formula	space group	theory	remark	result
monoclinic Ti2Nb3MoSi2	#5	r²SCAN	-	unit cell volume (16 atoms) 252.7 Å³
tetragonal Sc2HfPt5	#123	GGA-PBE	-	unit cell volume (Z = 1) 136.4 Å³
TiSiGe	Fdd2	PET-OMat-S (machine-learned potential)	-	unit cell volume (24 atoms) 363.9 Å³
orthorhombic Pd3Au2CoSn2	#25	SevenNet-0 (machine-learned potential)	not the ground state	unit cell volume (Z = 1) 135.4 Å³
hexagonal sodium fluoride	#194	r2SCAN+rVV10	-	unit cell volume 57.54 Å³; number of atoms in the cell 4
cubic Tl2AgCoF6	#225	r²SCAN	-	unit cell volume (40 atoms) 605.6 Å³
tetragonal Hg2SiS4	#121	vdW-DF2	-	unit cell volume 368.7 Å³; number of formula units Z 2
ScMgNb	P4/nmm	r²SCAN	-	unit cell volume 130.1 Å³; number of atoms in the cell 6; volume per atom 21.68 Å³
Ta3AlC2 MAX phase	-	rev-vdW-DF2	-	unit cell volume (Z = 2) 158.6 Å³
Nb2InC MAX phase	P63/mmc	GGA-PBEsol	-	unit cell volume (Z = 2) 123.9 Å³
trigonal zinc telluride	#156	r²SCAN	-	unit cell volume (Z = 8) 457.0 Å³
monoclinic CaPdO2	#12	r²SCAN	-	unit cell volume 105.0 Å³; number of formula units Z 2